| Formula | Space group | Theory | Remark | Result |
|---|---|---|---|---|
| Fe₃B₇O₁₄ | Cc, monoclinic | r2SCAN+U and HSE06 | - | 11 component of the elastic stiffness tensor in Voigt notation 325 GPa; 12 component of the elastic stiffness tensor in Voigt notation 102 GPa; 13 component of the elastic stiffness tensor in Voigt notation 62.9 GPa; 22 component of the elastic stiffness tensor in Voigt notation 325 GPa; 23 component of the elastic stiffness tensor in Voigt notation 68.0 GPa; 33 component of the elastic stiffness tensor in Voigt notation 219 GPa |
| C14H13NO6Zn | P-1 | r2SCAN+rVV10 | - | 24 component of the elastic stiffness tensor in Voigt notation 6.0 GPa; 25 component of the elastic stiffness tensor in Voigt notation 13.9 GPa; 26 component of the elastic stiffness tensor in Voigt notation -13.5 GPa; 34 component of the elastic stiffness tensor in Voigt notation -0.3 GPa; 35 component of the elastic stiffness tensor in Voigt notation 34.8 GPa; 36 component of the elastic stiffness tensor in Voigt notation -9.9 GPa |
| Sn₆PTe₃S₂ | C2/m, monoclinic | r2SCAN+rVV10 | - | 46 component of the elastic stiffness tensor in Voigt notation 16.2 GPa |
| TiVO₄ | Cm, monoclinic | r2SCAN+U and HSE06 | - | 11 component of the elastic stiffness tensor in Voigt notation 201 GPa; 12 component of the elastic stiffness tensor in Voigt notation 106 GPa; 13 component of the elastic stiffness tensor in Voigt notation 156 GPa; 22 component of the elastic stiffness tensor in Voigt notation 333 GPa; 23 component of the elastic stiffness tensor in Voigt notation 123 GPa; 33 component of the elastic stiffness tensor in Voigt notation 341 GPa |
| Ba₂InSbP | P2₁/m, monoclinic | r2SCAN+rVV10 | - | 11 component of the elastic stiffness tensor in Voigt notation 47.5 GPa; 12 component of the elastic stiffness tensor in Voigt notation 18.9 GPa; 13 component of the elastic stiffness tensor in Voigt notation 20.5 GPa; 22 component of the elastic stiffness tensor in Voigt notation 60.5 GPa; 23 component of the elastic stiffness tensor in Voigt notation 21.7 GPa; 33 component of the elastic stiffness tensor in Voigt notation 43.1 GPa |
| YNMO | P2₁/c, monoclinic | r2SCAN+U | - | 46 component of the elastic stiffness tensor in Voigt notation 0.8 GPa |
| thallium(III) fluoride | Pnma, orthorhombic | DFT (r2SCAN) | - | 44 component of the elastic stiffness tensor in Voigt notation 29.1 GPa; 55 component of the elastic stiffness tensor in Voigt notation 79.3 GPa; 66 component of the elastic stiffness tensor in Voigt notation 29.3 GPa |
| SiBiP | P3m1, trigonal | r2SCAN+rVV10 | - | 11 component of the elastic stiffness tensor in Voigt notation 149 GPa; 12 component of the elastic stiffness tensor in Voigt notation 45.5 GPa; 13 component of the elastic stiffness tensor in Voigt notation 2.0 GPa; 33 component of the elastic stiffness tensor in Voigt notation 52.6 GPa; 44 component of the elastic stiffness tensor in Voigt notation 3.8 GPa; 14 component of the elastic stiffness tensor in Voigt notation 0.1 GPa |
| BaGa2GeS6 | P1 | DFT (r2SCAN) | - | 11 component of the elastic stiffness tensor in Voigt notation 72.5 GPa; 12 component of the elastic stiffness tensor in Voigt notation 20.4 GPa; 13 component of the elastic stiffness tensor in Voigt notation 12.3 GPa; 22 component of the elastic stiffness tensor in Voigt notation 69.2 GPa; 23 component of the elastic stiffness tensor in Voigt notation 21.3 GPa; 33 component of the elastic stiffness tensor in Voigt notation 72.4 GPa |
| TiTeSe4 | Imma | r2SCAN+rVV10 | - | 11 component of the elastic stiffness tensor in Voigt notation 89.1 GPa; 12 component of the elastic stiffness tensor in Voigt notation 16.8 GPa; 13 component of the elastic stiffness tensor in Voigt notation 20.7 GPa; 22 component of the elastic stiffness tensor in Voigt notation 56.0 GPa; 23 component of the elastic stiffness tensor in Voigt notation 27.9 GPa; 33 component of the elastic stiffness tensor in Voigt notation 65.5 GPa |
| Gd₂AuAl₆Si₄ | R-3m, rhombohedral | DFT (r2SCAN) | - | 11 component of the elastic stiffness tensor in Voigt notation 161 GPa; 12 component of the elastic stiffness tensor in Voigt notation 59.7 GPa; 13 component of the elastic stiffness tensor in Voigt notation 51.7 GPa; 33 component of the elastic stiffness tensor in Voigt notation 150 GPa; 44 component of the elastic stiffness tensor in Voigt notation 53.9 GPa; 14 component of the elastic stiffness tensor in Voigt notation 14.0 GPa |
| Sr2Ni(BO3)2 | C2/m | r2SCAN+U | - | 46 component of the elastic stiffness tensor in Voigt notation 9.3 GPa |
| Bi(N3)3 | P-1 | r2SCAN+rVV10 | - | 45 component of the elastic stiffness tensor in Voigt notation 1.7 GPa; 46 component of the elastic stiffness tensor in Voigt notation -5.5 GPa; 56 component of the elastic stiffness tensor in Voigt notation -3.2 GPa |
| C₈H₄O₈Pb₂ | P-1, triclinic | r2SCAN+rVV10 | - | 24 component of the elastic stiffness tensor in Voigt notation 8.9 GPa; 25 component of the elastic stiffness tensor in Voigt notation 2.7 GPa; 26 component of the elastic stiffness tensor in Voigt notation -2.3 GPa; 34 component of the elastic stiffness tensor in Voigt notation -1.1 GPa; 35 component of the elastic stiffness tensor in Voigt notation 9.0 GPa; 36 component of the elastic stiffness tensor in Voigt notation 2.5 GPa |
| Ag₅SbTe₄ | C2/m, monoclinic | r2SCAN+rVV10 | - | 46 component of the elastic stiffness tensor in Voigt notation -6.5 GPa |
| MnTi₂S₆ | C2/m, monoclinic | r2SCAN+rVV10 | - | 44 component of the elastic stiffness tensor in Voigt notation 32.0 GPa; 55 component of the elastic stiffness tensor in Voigt notation 36.5 GPa; 66 component of the elastic stiffness tensor in Voigt notation 22.8 GPa; 15 component of the elastic stiffness tensor in Voigt notation 16.3 GPa; 25 component of the elastic stiffness tensor in Voigt notation 8.7 GPa; 35 component of the elastic stiffness tensor in Voigt notation 31.3 GPa |
| Sr₂MgIn₄Ga₃ | P-4m2, tetragonal | DFT (r2SCAN) | - | 11 component of the elastic stiffness tensor in Voigt notation 66.2 GPa; 12 component of the elastic stiffness tensor in Voigt notation 40.3 GPa; 13 component of the elastic stiffness tensor in Voigt notation 25.8 GPa; 33 component of the elastic stiffness tensor in Voigt notation 95.9 GPa; 44 component of the elastic stiffness tensor in Voigt notation 24.2 GPa; 66 component of the elastic stiffness tensor in Voigt notation 24.5 GPa |
| Co₃Ir₂ | C2/m, monoclinic | DFT (r2SCAN) | - | 11 component of the elastic stiffness tensor in Voigt notation 352 GPa; 12 component of the elastic stiffness tensor in Voigt notation 196 GPa; 13 component of the elastic stiffness tensor in Voigt notation 101 GPa; 22 component of the elastic stiffness tensor in Voigt notation 301 GPa; 23 component of the elastic stiffness tensor in Voigt notation 164 GPa; 33 component of the elastic stiffness tensor in Voigt notation 359 GPa |
| SrPd2InGa | P4/nmm | DFT (r2SCAN) | - | 11 component of the elastic stiffness tensor in Voigt notation 110 GPa; 12 component of the elastic stiffness tensor in Voigt notation 57.9 GPa; 13 component of the elastic stiffness tensor in Voigt notation 73.6 GPa; 33 component of the elastic stiffness tensor in Voigt notation 107 GPa; 44 component of the elastic stiffness tensor in Voigt notation 27.5 GPa; 66 component of the elastic stiffness tensor in Voigt notation 16.1 GPa |
| Mg₄PtCu | I422, tetragonal | DFT (r2SCAN) | - | 11 component of the elastic stiffness tensor in Voigt notation 99.6 GPa; 12 component of the elastic stiffness tensor in Voigt notation 74.2 GPa; 13 component of the elastic stiffness tensor in Voigt notation 42.4 GPa; 33 component of the elastic stiffness tensor in Voigt notation 140 GPa; 44 component of the elastic stiffness tensor in Voigt notation 34.7 GPa; 66 component of the elastic stiffness tensor in Voigt notation 41.7 GPa |
| Mg₄AgZn₃ | R-3m, rhombohedral | DFT (r2SCAN) | - | 11 component of the elastic stiffness tensor in Voigt notation 116 GPa; 12 component of the elastic stiffness tensor in Voigt notation 40.8 GPa; 13 component of the elastic stiffness tensor in Voigt notation 24.7 GPa; 33 component of the elastic stiffness tensor in Voigt notation 136 GPa; 44 component of the elastic stiffness tensor in Voigt notation 24.5 GPa; 14 component of the elastic stiffness tensor in Voigt notation -21.8 GPa |
| K2NiCl4 | I4/mmm | r2SCAN+U+rVV10 | - | 11 component of the elastic stiffness tensor in Voigt notation 59.7 GPa; 12 component of the elastic stiffness tensor in Voigt notation 13.2 GPa; 13 component of the elastic stiffness tensor in Voigt notation 17.0 GPa; 33 component of the elastic stiffness tensor in Voigt notation 57.6 GPa; 44 component of the elastic stiffness tensor in Voigt notation 7.5 GPa; 66 component of the elastic stiffness tensor in Voigt notation 17.9 GPa |
| BaRhIn | C2/m, monoclinic | DFT (r2SCAN) | - | 44 component of the elastic stiffness tensor in Voigt notation 20.2 GPa; 55 component of the elastic stiffness tensor in Voigt notation 14.1 GPa; 66 component of the elastic stiffness tensor in Voigt notation 28.7 GPa; 15 component of the elastic stiffness tensor in Voigt notation 3.6 GPa; 25 component of the elastic stiffness tensor in Voigt notation 6.6 GPa; 35 component of the elastic stiffness tensor in Voigt notation -10.1 GPa |
| Sr₂AlGe₂ | C2/m, monoclinic | DFT (r2SCAN) | - | 46 component of the elastic stiffness tensor in Voigt notation -3.9 GPa |
| BaBiO2F | P21/m | DFT (r2SCAN) | - | 46 component of the elastic stiffness tensor in Voigt notation -3.0 GPa |
| Ti₄GaSiC₂ | P-6m2, hexagonal | DFT (r2SCAN) | - | 11 component of the elastic stiffness tensor in Voigt notation 324 GPa; 12 component of the elastic stiffness tensor in Voigt notation 75.2 GPa; 13 component of the elastic stiffness tensor in Voigt notation 85.9 GPa; 33 component of the elastic stiffness tensor in Voigt notation 317 GPa; 44 component of the elastic stiffness tensor in Voigt notation 131 GPa |
| Ba6Ga2O | P21/c | DFT (r2SCAN) | - | 11 component of the elastic stiffness tensor in Voigt notation 36.9 GPa; 12 component of the elastic stiffness tensor in Voigt notation 12.2 GPa; 13 component of the elastic stiffness tensor in Voigt notation 14.0 GPa; 22 component of the elastic stiffness tensor in Voigt notation 24.6 GPa; 23 component of the elastic stiffness tensor in Voigt notation 12.1 GPa; 33 component of the elastic stiffness tensor in Voigt notation 31.2 GPa |
| Ba₂BiAs₂ | Cmmm, orthorhombic | r2SCAN+rVV10 | elastically unstable | 44 component of the elastic stiffness tensor in Voigt notation 15.2 GPa; 55 component of the elastic stiffness tensor in Voigt notation 21.1 GPa; 66 component of the elastic stiffness tensor in Voigt notation -12.3 GPa |
| CaPd₃Bi₂ | C2/m, monoclinic | DFT (r2SCAN) | - | 44 component of the elastic stiffness tensor in Voigt notation 13.3 GPa; 55 component of the elastic stiffness tensor in Voigt notation 17.9 GPa; 66 component of the elastic stiffness tensor in Voigt notation 12.4 GPa; 15 component of the elastic stiffness tensor in Voigt notation -7.4 GPa; 25 component of the elastic stiffness tensor in Voigt notation -17.2 GPa; 35 component of the elastic stiffness tensor in Voigt notation 7.2 GPa |
| Ba₅Ga₄Se₁₀ | Fmm2, orthorhombic | r2SCAN+rVV10 | - | 11 component of the elastic stiffness tensor in Voigt notation 69.9 GPa; 12 component of the elastic stiffness tensor in Voigt notation 28.9 GPa; 13 component of the elastic stiffness tensor in Voigt notation 20.2 GPa; 22 component of the elastic stiffness tensor in Voigt notation 76.4 GPa; 23 component of the elastic stiffness tensor in Voigt notation 25.7 GPa; 33 component of the elastic stiffness tensor in Voigt notation 51.9 GPa |
| Be4B6O12Se | I-43m | DFT (r2SCAN) | - | 11 component of the elastic stiffness tensor in Voigt notation 354 GPa; 12 component of the elastic stiffness tensor in Voigt notation 130 GPa; 44 component of the elastic stiffness tensor in Voigt notation 163 GPa |
| CaBi₃S₆ | P2₁/m, monoclinic | r2SCAN+rVV10 | - | 46 component of the elastic stiffness tensor in Voigt notation 6.2 GPa |